Simulation summary

Q: What does r2SCAN and HSE06 give for GaRuF$_6$ in No. 148?
A: The static dielectric constant ε$_0$ is 5.